DFT results

ReCr<sub>8</sub> (I4/mmm, No. 139) was studied in r2SCAN, where its conventional cell volume equals 210.0 Å³ and its number of atoms in the cell equals 18. Within r2SCAN, ErOs<sub>2</sub>Si<sub>2</sub> (I4/mmm, No. 139) is found to have a cell volume (Z = 2) of 164.4 Å³. HfSnS<sub>3</sub>Te (P3m1, No. 156) was studied in rVV10, where its unit-cell volume equals 154.5 Å³, its number of formula units Z equals 1 and its volume per atom equals 25.75 Å³. Zr4B2SnGe (P-6m2) was studied in r2SCAN-L, where its volume of the unit cell equals 148.8 Å³ and its number of formula units Z equals 1. Tm<sub>2</sub>Zn<sub>17</sub> (P6<sub>3</sub>/mmc, No. 194) was studied in r2SCAN, where its unit cell volume equals 578.7 Å³, its number of formula units Z equals 2 and its volume per atom equals 15.23 Å³. Within PBEsol+SOC, CaCuTeF (P4/nmm) is found to have a cell volume V (8 atoms) of 145.9 Å³. Within r2SCAN, Mg2C3 (Pnnm) is found to have a cell volume V (10 atoms) of 124.8 Å³. Within r2SCAN, AgCl (R3m, No. 160) is found to have a cell volume (hexagonal axes) of 643.1 Å³, a number of atoms in the cell of 24 and a volume per atom of 26.80 Å³. PdAgCuO4 (Imma) was studied in PBEsol, where its unit-cell volume equals 326.6 Å³ and its number of atoms in the cell equals 28. Within r2SCAN, ordered Sc<sub>1.5</sub>Al<sub>0.5</sub>B<sub>2</sub>N (R-3m, No. 166) is found to have a conventional cell volume (hexagonal axes, 30 atoms) of 298.5 Å³. Fr<sub>2</sub>CsHF<sub>2</sub> (C2/m, No. 12) was studied in PBEsol, where its unit cell volume equals 693.3 Å³, its number of formula units Z equals 4 and its volume per atom equals 28.89 Å³. Within PBEsol, Nb2Fe (I4/mcm) is found to have a volume of the unit cell (12 atoms) of 182.4 Å³. Within optB88-vdW, wurtzite SiGe (P6<sub>3</sub>mc, No. 186) is found to have a unit-cell volume of 88.66 Å³ and a number of formula units Z of 2. Within HSE06, T2-MgAl<sub>2</sub>C<sub>2</sub> is found to have a unit cell volume (Z = 1) of 56.70 Å³ and a volume per atom of 11.34 Å³. LiRhAl<sub>2</sub> (Fm-3m, No. 225) was studied in r2SCAN, where its unit cell volume equals 215.4 Å³ and its number of atoms in the cell equals 16. CoSc<sub>7</sub>I<sub>12</sub> (R-3, No. 148) was studied in r2SCAN, where its unit-cell volume (hexagonal axes) equals 2027 Å³ and its number of formula units Z equals 3. PbWS<sub>4</sub> (I4<sub>1</sub>/a, No. 88) was studied in PBEsol, where its unit cell volume equals 588.3 Å³ and its number of formula units Z equals 4. Within optB88-vdW, ScLa<sub>2</sub>Y (P4/mmm, No. 123) is found to have a volume of the unit cell (4 atoms) of 128.5 Å³. Within HSE06, CaLuRh<sub>2</sub> (Cmmm, No. 65) is found to have a unit cell volume of 154.6 Å³, a number of formula units Z of 2 and a volume per atom of 19.32 Å³. SrScO<sub>2</sub> (Pmn2<sub>1</sub>, No. 31) was studied in r2SCAN, where its unit cell volume equals 1171 Å³ and its number of formula units Z equals 16. Within PBEsol, BSiPN<sub>4</sub> (R3, No. 146) is found to have a cell volume V (hexagonal axes) of 248.5 Å³ and a number of atoms in the cell of 21. Fe<sub>5</sub>Ge (P-3m1, No. 164) was studied in LDA, where its conventional cell volume (6 atoms) equals 64.59 Å³ and its volume per atom equals 10.76 Å³. Within r2SCAN, NbMoN (P4/nmm, No. 129) is found to have a unit cell volume (6 atoms) of 74.48 Å³. Within r2SCAN, Ta<sub>3</sub>WS<sub>8</sub> (P6<sub>3</sub>/mmc, No. 194) is found to have a unit cell volume of 480.5 Å³ and a number of atoms in the cell of 24.